DFT results

## calcium magnesium vanadium oxide (CaMg₃₀VO₃₂) [P4/mmm]
r²SCAN+U results
mean Bader atomic volume of calcium: 9.8 Å³
mean Bader atomic volume of magnesium: 4.5 Å³
mean Bader atomic volume of vanadium: 9.4 Å³
mean Bader atomic volume of oxygen: 14.1 Å³

## Ge4P3 [R-3m]
r²SCAN+rVV10 results
mean Bader atomic volume of germanium: 16.5 Å³
mean Bader atomic volume of phosphorus: 19.9 Å³

## silver dithionate [P2₁/c]
r2SCAN results
mean Bader atomic volume of silver: 20.2 Å³
mean Bader atomic volume of sulfur: 5.4 Å³
mean Bader atomic volume of oxygen: 16.0 Å³

## C₁₅H₁₂S₈ [P2₁/c]
r²SCAN+rVV10 results
mean Bader atomic volume of carbon: 10.3 Å³
mean Bader atomic volume of hydrogen: 6.7 Å³
mean Bader atomic volume of sulfur: 26.1 Å³

## HgCdTeSe [R3m]
r²SCAN+rVV10 results
mean Bader atomic volume of mercury: 28.3 Å³
mean Bader atomic volume of cadmium: 23.6 Å³
mean Bader atomic volume of tellurium: 39.1 Å³
mean Bader atomic volume of selenium: 35.1 Å³

## PdCd2In [P63/mmc]
r2SCAN results
mean Bader atomic volume of palladium: 20.2 Å³
mean Bader atomic volume of cadmium: 19.9 Å³
mean Bader atomic volume of indium: 20.9 Å³

## calcium gold germanide (Ca₃AuGe₃) [C2/m]
r2SCAN results
mean Bader atomic volume of calcium: 14.6 Å³
mean Bader atomic volume of gold: 28.4 Å³
mean Bader atomic volume of germanium: 30.1 Å³

## bismuth chromium oxide (Bi₂CrO₆) [P4₂/mnm]
r2SCAN results
mean Bader atomic volume of bismuth: 14.2 Å³
mean Bader atomic volume of chromium: 7.7 Å³
mean Bader atomic volume of oxygen: 13.3 Å³

## intermetallic MnCo [Pmm2]
r2SCAN results
mean Bader atomic volume of manganese: 11.9 Å³
mean Bader atomic volume of cobalt: 12.9 Å³

## CaVO2 [R-3m]
r²SCAN+U results
mean Bader atomic volume of calcium: 10.8 Å³
mean Bader atomic volume of vanadium: 10.2 Å³
mean Bader atomic volume of oxygen: 12.7 Å³

## Zr2Ta3Mo [R-3m]
r2SCAN results
mean Bader atomic volume of zirconium: 16.1 Å³
mean Bader atomic volume of tantalum: 21.3 Å³
mean Bader atomic volume of molybdenum: 22.2 Å³

## strontium titanium vanadium oxide (Sr₃TiVO₇) [I4mm]
r²SCAN+U results
mean Bader atomic volume of strontium: 16.0 Å³
mean Bader atomic volume of titanium: 6.6 Å³
mean Bader atomic volume of vanadium: 6.6 Å³
mean Bader atomic volume of oxygen: 13.1 Å³

## Tl3AtBr2 [Immm]
r²SCAN+rVV10 results
mean Bader atomic volume of thallium: 33.5 Å³
mean Bader atomic volume of astatine: 52.1 Å³
mean Bader atomic volume of bromine: 39.7 Å³

## Rb3Sc2Cl9 [R-3c]
r²SCAN+rVV10 results
mean Bader atomic volume of rubidium: 27.8 Å³
mean Bader atomic volume of scandium: 9.6 Å³
mean Bader atomic volume of chlorine: 31.0 Å³

## Lu2CCl2 [R-3m]
r²SCAN+rVV10 results
mean Bader atomic volume of lutetium: 13.1 Å³
mean Bader atomic volume of carbon: 18.4 Å³
mean Bader atomic volume of chlorine: 27.7 Å³

## Cs₂Ba₂(CO₃)₃ [I2₁3]
r2SCAN results
mean Bader atomic volume of cesium: 34.8 Å³
mean Bader atomic volume of barium: 24.6 Å³
mean Bader atomic volume of carbon: 3.1 Å³
mean Bader atomic volume of oxygen: 16.7 Å³